Calculated properties

Q: What does PBEsol+DMFT give for trigonal TaTiC (No. 157)?
A: The electronic specific-heat coefficient γ is 4.554 mJ/(mol K²).

Task: estimate the PBEsol+DMFT result for rhombohedral NiAg (No. 166).
Answer: electronic specific-heat coefficient γ 24.38 mJ/(mol K²)

Q: What does PBEsol+DMFT give for ScHfCo4 (F-43m)?
A: The electronic specific-heat coefficient γ is 21.348 mJ/(mol K²).

Task: estimate the PBEsol+DMFT result for hexagonal ZrNi6Ge6 (No. 191).
Answer: electronic specific-heat coefficient γ 24.70 mJ/(mol K²)

Task: estimate the PBEsol+DMFT result for Hf2MnAu (P4/mmm).
Answer: electronic specific-heat coefficient γ 7.264 mJ/(mol K²)

Task: estimate the PBEsol+DMFT result for tetragonal HfTa2Mn3 (No. 123).
Answer: electronic specific-heat coefficient γ 20.592 mJ/(mol K²)

Q: What does PBEsol+DMFT give for HfTiIr2Co2Ga2 (P-4m2)?
A: The electronic specific-heat coefficient γ is 44.200 mJ/(mol K²).

Q: What does PBEsol+DMFT give for Nb4O5 (I4/m)?
A: The electronic specific-heat coefficient γ is 8.370 mJ/(mol K²).

Task: estimate the PBEsol+DMFT result for CrNi3 (Pmmn).
Answer: electronic specific-heat coefficient γ 23.648 mJ/(mol K²)

Q: What does PBEsol+DMFT give for monoclinic CoCu7 (No. 10)?
A: The electronic specific-heat coefficient γ is 29.432 mJ/(mol K²).

Q: What does PBEsol+DMFT give for Sr2CuS3 (Immm) (on the lattice of Ba2CuS3)?
A: The electronic specific-heat coefficient γ is 1.884 mJ/(mol K²).

Q: What does PBEsol+DMFT give for Ca2Ni3Ga (R-3m)?
A: The electronic specific-heat coefficient γ is 8.598 mJ/(mol K²).